Calculated properties

At the r2SCAN level, HfWC2 in I4_1/amd shows a unit cell volume of 180.0 Å³, a number of atoms in the cell of 16 and a volume per atom of 11.25 Å³.

According to r2SCAN, Pb2PtO6 in Pmn2_1 has a conventional cell volume of 248.9 Å³ and a number of formula units Z of 2.

At the optB88-vdW level, KLaTe2 in R-3m shows a volume of the conventional unit cell (hexagonal axes) of 461.8 Å³ and a number of formula units Z of 3.

According to PBE+D4, AlBAs2 in P-3m1 has a unit cell volume (Z = 2) of 139.2 Å³.

At the r2SCAN level, Yb2RuB6 in Pbam shows a cell volume V (36 atoms) of 372.2 Å³.

According to rVV10, SnCdS2 in Pmmm has a volume of the unit cell of 92.91 Å³, a number of formula units Z of 1 and a volume per atom of 23.23 Å³.

At the LDA level, orthorhombic NiGe shows a unit-cell volume of 102.7 Å³, a number of formula units Z of 4 and a volume per atom of 12.84 Å³.

According to PBE, α-cristobalite GeO2 in P4_12_12 has a unit-cell volume of 188.6 Å³, a number of atoms in the cell of 12 and a volume per atom of 15.72 Å³.

According to mBEEF, KNaS in P4/nmm has a cell volume (Z = 2) of 167.4 Å³.

At the r2SCAN level, Cr3AsS7 in R3 shows a unit-cell volume (hexagonal axes) of 594.0 Å³ and a number of atoms in the cell of 33.

At the PET-OMat-S (machine-learned potential) level, Mn6Fe5Ge in Cmmm shows a conventional cell volume of 275.9 Å³, a number of atoms in the cell of 24 and a volume per atom of 11.49 Å³.

According to SevenNet-l3i5 (machine-learned potential), BaCaCdSe3 in Cmcm has a unit-cell volume of 717.9 Å³ and a number of atoms in the cell of 24.